MgY$_{2}$Au in No. 123 by PBEsol → elastic Debye temperature 232.9 K
RbGaAsH in No. 186 by r2SCAN → elastic Debye temperature 284.3 K
IrRh$_{2}$Al$_{3}$ in No. 123 by PBEsol → elastic Debye temperature 471.6 K
HfWPd2Si2 in Pmn21 by SevenNet-0 (machine-learned potential) → elastic Debye temperature 271.6 K
MgHf$_{5}$N$_{6}$ in No. 12 by PBEsol → elastic Debye temperature 568.4 K
CaMgSe$_{2}$ in No. 12 by MACE-MPA-0 (machine-learned potential) → elastic Debye temperature 231.6 K
Ca$_{2}$CdO$_{3}$ in No. 164, constrained to the Ca$_{2}$MgO$_{3}$ lattice by PBEsol → elastic Debye temperature 553.7 K
YSc2In2N5 in I4/mmm by PBEsol → elastic Debye temperature 615.8 K
Cs$_{3}$AuCl$_{2}$ in No. 139 by PBEsol → elastic Debye temperature 111.1 K
CoNi4Ir7 in Cmmm by MACE-MPA-0 (machine-learned potential) → elastic Debye temperature 399.4 K
Ta$_{2}$GaC in No. 166 by r2SCAN → elastic Debye temperature 302.7 K
KRbGeI$_{4}$ in No. 63 by PET-MAD-S 1.6+D3(BJ) (machine-learned potential) → elastic Debye temperature 125.1 K